Simulation summary

compound, space group, case, theory, net spin moment [μB per atom]
CoNiBeSi, R-3m, -, r2SCAN meta-GGA, 0.27
YMgCu4, F-43m, -, r2SCAN meta-GGA, 0.00
Ga9As7S2Cl2, Cmc21, -, vdW-DF3-opt2, 0.00
Mg2PtAg, Fm-3m, -, DFT (PBE), 0.00
ZrO(ClO2)2, P4bm, -, r2SCAN+rVV10, 0.00
BaPbS2, Pm, -, r2SCAN+rVV10, 0.00
Mg5NiMnO8, Immm, -, r2SCAN+U, 0.33
Th16As2O29, I-42m, -, r2SCAN meta-GGA, 0.00
FeCoB, Ima2, -, DFT (PBE), 1.03
LiFePdF6, R3, -, r2SCAN+U, 0.33
Ba2Pb, I4/mmm, -, r2SCAN+rVV10, 0.00
AlB, R-3m, -, r2SCAN meta-GGA, 0.00
Rb2KLuBr6, P21/c, -, r2SCAN+rVV10, 0.00
TaOsGe, Pnma, -, DFT (PBE), 0.00
IrIn2, Fddd, -, r2SCAN meta-GGA, 0.00
ThRhSi3, I4mm, -, r2SCAN meta-GGA, 0.00
TaVO4, Cmmm, "(010) surface, 6.7 Å film", DFT (PBE), 0.33
Gd3SnB, Pm-3m, -, r2SCAN meta-GGA, 0.00
Cu2MgTe2, P-3m1, -, DFT (PBE), 0.00
AlCrO3, R-3, -, r2SCAN+rVV10, 0.00
Rh3Pb7, Im-3m, -, r2SCAN meta-GGA, 0.00
Bi2Se3, P21/m, -, HSE06+D3, 0.00
S3O4F6, P1, -, r2SCAN+D4, 0.00
HgBeTe2, I-42d, -, r2SCAN meta-GGA, 0.00
BaScO2F, P4/mmm, -, HSE06+D3, 0.00
Mn2FeIr, P4/mmm, -, r2SCAN meta-GGA, 0.65
CuCo3O6, R3, -, DFT (PBE), 0.20
CsIr2In9, P6/mmm, -, r2SCAN meta-GGA, 0.00
FeRuO4, I41md, -, r2SCAN+U, 0.00
NaMn2AsSe, I4mm, -, r2SCAN meta-GGA, 0.00
ThPd, Pnma, -, r2SCAN meta-GGA, 0.00
NiCrAc2O6, I4/mmm, -, r2SCAN+U, 0.40